Crystal & Symmetry & Functional & Nb-site μ_spin magnitude (incl. SOC) [μ_B] & Fe-site μ_spin magnitude (incl. SOC) [μ_B] & net spin moment with SOC [μB per formula unit] \\
\hline
NbFeSn & #216 & r²SCAN & 0.55 & 1.79 & 1.00 \\